{"formula": "strontium titanium niobium oxide Sr2TiNbO6", "sg": "#123", "xc": "MACE-MPA-0 (machine-learned potential)", "cell volume V (Z = 1) [Å³]": 129.7, "volume per atom [Å³]": 12.97}
{"formula": "Ni3Al2Sn", "sg": "P-3m1", "xc": "HSE06", "unit cell volume (Z = 1) [Å³]": 77.67, "volume per atom [Å³]": 12.95}
{"formula": "europium nickel nitride Eu2NiN", "sg": "#63", "xc": "r2SCAN", "unit-cell volume (16 atoms) [Å³]": 305.8}
{"formula": "yttrium scandium telluride YScTe3", "sg": "#43", "xc": "r2SCAN+rVV10", "unit-cell volume [Å³]": 2570, "number of formula units Z": 16, "volume per atom [Å³]": 32.13}
{"formula": "NiCu", "sg": "Pm-3m", "xc": "mBEEF", "unit cell volume [Å³]": 21.91, "number of formula units Z": 1}
{"formula": "WMo2CrC4", "sg": "Amm2", "xc": "PBEsol", "conventional cell volume (16 atoms) [Å³]": 155.9, "volume per atom [Å³]": 9.743}
{"formula": "LiV3O2F6", "sg": "#14", "xc": "PBE+U", "unit cell volume [Å³]": 273.6, "number of formula units Z": 2}
{"formula": "intermetallic Pd7Ga", "sg": "#225", "xc": "GFN1-xTB (tight binding)", "unit cell volume (Z = 4) [Å³]": 491.9, "volume per atom [Å³]": 15.37}
{"formula": "barium selenide BaSe3", "sg": "#63", "xc": "TM", "unit cell volume (16 atoms) [Å³]": 523.7}
{"formula": "manganese iron germanide MnFeGe", "sg": "#194", "xc": "PBEsol", "unit-cell volume (Z = 2) [Å³]": 70.74}
{"formula": "cesium mercury selenide Cs2HgSe2", "sg": "#55", "xc": "RPBE", "volume of the conventional unit cell (Z = 2) [Å³]": 496.1}
{"formula": "B2 ScAg", "sg": "Pm-3m", "xc": "r2SCAN", "unit cell volume (Z = 1) [Å³]": 39.84, "volume per atom [Å³]": 19.92}
{"formula": "scandium aluminum nitride ScAlN2", "sg": "#164", "xc": "MACE-MPA-0 (machine-learned potential)", "conventional cell volume [Å³]": 119.9, "number of formula units Z": 3}
{"formula": "Tl22Cu8ScMoBr48", "sg": "#2", "xc": "r2SCAN+U+rVV10", "unit cell volume [Å³]": 2322, "number of atoms in the cell": 80, "volume per atom [Å³]": 29.03}
{"formula": "palladium gold molybdenum telluride Pd2Au2MoTe5", "sg": "#123", "xc": "r2SCAN+rVV10", "unit cell volume (10 atoms) [Å³]": 228.0}
{"formula": "B1 TaC", "xc": "r2SCAN", "unit cell volume (Z = 4) [Å³]": 88.86}
{"formula": "titanium tin platinum sulfide TiSnPtS6", "sg": "#146", "xc": "r2SCAN+D3(BJ)", "volume of the conventional unit cell (hexagonal axes) [Å³]": 559.4, "number of formula units Z": 3, "volume per atom [Å³]": 20.72}
{"formula": "samarium cobalt silicide SmCoSi", "sg": "#129", "xc": "r2SCAN", "unit cell volume [Å³]": 110.2, "number of formula units Z": 2}
{"formula": "Hg4SeSTe2", "sg": "#82", "xc": "SevenNet-l3i5 (machine-learned potential)", "conventional cell volume (16 atoms) [Å³]": 523.4, "volume per atom [Å³]": 32.71}
{"formula": "Pb2STe", "sg": "#38", "xc": "rev-vdW-DF2", "unit cell volume [Å³]": 241.0, "number of atoms in the cell": 8, "volume per atom [Å³]": 30.12}
{"formula": "manganese iron tin selenide MnFeSnSe3", "sg": "#12", "xc": "r2SCAN+rVV10", "cell volume (24 atoms) [Å³]": 613.7}
{"formula": "Pb5HgSe3Te3", "sg": "#156", "xc": "GFN1-xTB (tight binding)", "volume of the unit cell [Å³]": 329.3, "number of atoms in the cell": 12}
{"formula": "tin oxide SnO2", "sg": "#62", "xc": "PBEsol", "conventional cell volume [Å³]": 140.5, "number of atoms in the cell": 12}
{"formula": "intermetallic AuLi", "sg": "#51", "xc": "HSE06", "unit cell volume (Z = 2) [Å³]": 60.82}